First-principles data

C4IrSc3 in Immm, No. 71 by r²SCAN -> density of states at the Fermi energy including spin-orbit interaction 0.29 per eV per atom, E_coh (SOC) 6.73 eV atom⁻¹
GaN/Al0.375Ga0.625N on ZnO(10−10) by HSE06 + spin-orbit coupling (remark: this method failed a lab check: barrier for holes) -> band offset VBM(GaN) − VBM(Al0.375Ga0.625N) 0.228 eV
BCu2InS4 in I-4, No. 82 by r²SCAN -> E_above_hull 27 meV atom⁻¹, E_coh per atom 4.04 eV atom⁻¹, mass per unit volume 4.53 g cm⁻³
Cs2CrPu3O12 in C2/m by r²SCAN+U -> E_above_hull 189 meV atom⁻¹, mass per unit volume 6.70 g cm⁻³
CrN3Sr2 in Cmcm, No. 63 by r²SCAN -> second-order elastic constant C11 159 GPa, second-order elastic constant C12 78.6 GPa, second-order elastic constant C13 55.5 GPa, second-order elastic constant C22 155 GPa, second-order elastic constant C23 51.7 GPa, second-order elastic constant C33 197 GPa
AuBr2ClK2Rb2 in P2/m, No. 10 by r²SCAN (remark: doubtful) -> harmonic mean of the directional hole effective masses 1.994 m0
AgAsIn2Se2(001) surface in I-4m2, No. 119 by r²SCAN+rVV10 -> surface energy γ 0.32 J/m²
Cu2GaO4Sc in P-3m1, No. 164 by r²SCAN + spin-orbit coupling (remark: The undoped crystal's own electrons and holes change the coefficient by 10 μV/K or more up to 10¹⁸ per cm³ at 900 K, and the second set's often at heavier doping and lower temperature too. Those values hang on the gap, and on giving electrons and holes the same relaxation time. r2SCAN usually makes a gap too narrow. HSE06 gives these bands a gap of 2.50 eV) -> intrinsic electrical conductivity divided by the relaxation time at 900 K 0.0038 ×10¹⁸ per Ω m s
MgS8Ti3Zr in R-3m, No. 166 by HSE06 -> largest magnitude of the magnetisation integrated over one Ti-centred atomic sphere 0.66 μ_B
Ca2I6Pb in R-3m, No. 166 by r²SCAN+rVV10 -> electron effective mass mn* (density of states) 0.64 m0, conduction-band effective DOS at 300 K 1.3e+19 cm⁻³, energy difference between the first and second conduction bands 0.70 eV, hole mass 2.8 m0, mh* (DOS) 5.6 m0, effective valence band density of states (300 K) 3.3e+20 cm⁻³
MgO6SrWY in Cm, No. 8 by r²SCAN -> mass per unit volume 6.207 g cm⁻³, ⟨dNN⟩ 2.048 angstrom, cell parameter a 9.532 angstrom, b lattice parameter 5.884 angstrom, c-axis lattice parameter 5.549 angstrom, lattice parameter β (conventional cell) 124.3 deg
C13H9CuN3O3S2 in P-1, No. 2 by r²SCAN+rVV10 -> conduction-band effective mass 9° off the bc-plane normal 36 m0